We ran r2SCAN on Zn$_{2}$GaAl$_{9}$ [P4/mmm] and found that its absorptive part of the interband relative permittivity at 0.5 eV is 149, its absorptive part of the interband relative permittivity at 0.75 eV is 92, its absorptive part of the interband relative permittivity at 1 eV is 32, its absorptive part of the interband relative permittivity at 1.25 eV is 17, its absorptive part of the interband relative permittivity at 1.5 eV is 16 and its absorptive part of the interband relative permittivity at 2 eV is 37.
We ran r2SCAN on Ni$_{4}$CoFeS$_{8}$ [F$\bar{4}$3m] and found that its absorptive part of the interband relative permittivity at 0.5 eV is 25, its absorptive part of the interband relative permittivity at 0.75 eV is 16, its absorptive part of the interband relative permittivity at 1 eV is 24, its absorptive part of the interband relative permittivity at 1.25 eV is 14, its absorptive part of the interband relative permittivity at 1.5 eV is 16 and its absorptive part of the interband relative permittivity at 2 eV is 18.
When Au$_{7}$Al$_{5}$ [C2/m] is calculated with r2SCAN, the absorptive part of the interband relative permittivity at 0.5 eV is 79, the absorptive part of the interband relative permittivity at 0.75 eV is 64, the absorptive part of the interband relative permittivity at 1 eV is 57, the absorptive part of the interband relative permittivity at 1.25 eV is 39, the absorptive part of the interband relative permittivity at 1.5 eV is 36 and the absorptive part of the interband relative permittivity at 2 eV is 26.
When ZrFePt2 [No. 123] is calculated with r2SCAN, the absorptive part of the interband relative permittivity at 0.5 eV is 19, the absorptive part of the interband relative permittivity at 0.75 eV is 20, the absorptive part of the interband relative permittivity at 1 eV is 24, the absorptive part of the interband relative permittivity at 1.25 eV is 25, the absorptive part of the interband relative permittivity at 1.5 eV is 29 and the absorptive part of the interband relative permittivity at 2 eV is 32.